crystal	space group	theory	calculated energy depth to which empty surface states extend into the bandgap [eV]	calculated in-gap extent of occupied surface states above the bulk VBM [eV]	calculated part of the energy gap E_g taken up by surface states [eV]
Hg3Tl2Te4	C2/c, no. 15	a search for surface states (r2SCAN+rVV10)	0.00	0.00	0.00